{"compound": "TiSe₃", "space_group": "P2₁/m", "method": "r2SCAN+rVV10", "volume of the conventional unit cell (8 atoms) [Å³]": 174.0}
{"compound": "InNpO₆H₂", "space_group": "P1̄", "method": "DFT-r2SCAN", "cell volume [Å³]": 116.8, "number of formula units Z": 1, "volume per atom [Å³]": 11.68}
{"compound": "HgCsBr₂", "space_group": "I4̄2m", "method": "r2SCAN+rVV10", "unit-cell volume [Å³]": 598.9, "number of formula units Z": 4}
{"compound": "Sc₃In₄GaBAl₃N₁₂", "space_group": "P3", "method": "DFT-r2SCAN", "cell volume [Å³]": 302.1, "number of atoms in the cell": 24}
{"compound": "Ti₆BiPb₁₇O₃₆", "space_group": "Cm", "method": "r2SCAN+rVV10", "unit cell volume [Å³]": 3667, "number of atoms in the cell": 240}
{"compound": "FeMnV₂", "space_group": "Fm3̄m", "method": "SevenNet-0 (machine-learned potential)", "volume of the conventional unit cell (16 atoms) [Å³]": 189.4}
{"compound": "TaCrMo₂N₄", "space_group": "P3̄m1", "method": "DFT-PBEsol", "conventional cell volume (8 atoms) [Å³]": 76.56}
{"compound": "HgZnSi₂O₆", "space_group": "R3", "method": "SevenNet-l3i5+D3(BJ) (machine-learned potential)", "unit cell volume (hexagonal axes) [Å³]": 275.1, "number of formula units Z": 3, "volume per atom [Å³]": 9.169}
{"compound": "MnLaBaF₇", "space_group": "P2₁/c", "method": "r2SCAN+U", "unit cell volume [Å³]": 580.8, "number of formula units Z": 4}
{"compound": "CrLuB₄", "space_group": "Pbam", "method": "r2SCAN+rVV10", "volume of the conventional unit cell (24 atoms) [Å³]": 224.4}
{"compound": "defect chalcopyrite In₂ZnSe₄", "method": "PBE+D3(BJ)", "unit cell volume (14 atoms) [Å³]": 372.1}
{"compound": "U3O8(OH)2", "space_group": "P-1", "method": "DFT-r2SCAN", "conventional cell volume [Å³]": 216.6, "number of atoms in the cell": 15}
{"compound": "defect stannite In₂HgTe₄", "method": "r2SCAN+rVV10", "unit cell volume (14 atoms) [Å³]": 489.3}
{"compound": "langasite-type Ba₃Zn₃TeO₁₄P₂", "method": "DFT-HSE06", "cell volume V (Z = 1) [Å³]": 333.3}
{"compound": "PaCF", "space_group": "C2/m", "method": "DFT-r2SCAN", "unit cell volume (Z = 4) [Å³]": 170.8}
{"compound": "AlAg₈", "space_group": "I4/mmm", "method": "PET-OMAD-S (machine-learned potential)", "unit cell volume [Å³]": 295.7, "number of formula units Z": 2, "volume per atom [Å³]": 16.43}
{"compound": "Ti4GaSn", "space_group": "P-6m2", "method": "r2SCAN+rVV10", "unit cell volume (6 atoms) [Å³]": 102.1}
{"compound": "face-centered cubic Ta", "method": "PET-OMat-S (machine-learned potential)", "unit cell volume [Å³]": 75.61, "number of atoms in the cell": 4, "volume per atom [Å³]": 18.90}
{"compound": "Bi₂Al₃Zr₁₁Cs₂", "space_group": "I4/mmm", "method": "DFT-r2SCAN", "unit cell volume (Z = 2) [Å³]": 1066, "volume per atom [Å³]": 29.61}
{"compound": "CoLaSi₃", "space_group": "Fmm2", "method": "HISS", "volume of the conventional unit cell (Z = 4) [Å³]": 325.8}
{"compound": "ordered InTe₀.₅S₀.₅", "space_group": "P2₁/m", "method": "PET-MAD-S 1.6 (machine-learned potential)", "conventional cell volume [Å³]": 475.4, "number of atoms in the cell": 16}
{"compound": "Ni6AgBi", "space_group": "P4/mmm", "method": "DFT (LDA)", "unit-cell volume (8 atoms) [Å³]": 98.24}
{"compound": "SnCaTeO₆", "space_group": "P312", "method": "DFT-HSE06", "unit cell volume (9 atoms) [Å³]": 121.1}
{"compound": "AlGaAs₂", "space_group": "Pmm2", "method": "DFT (LDA)", "cell volume [Å³]": 268.3, "number of formula units Z": 3}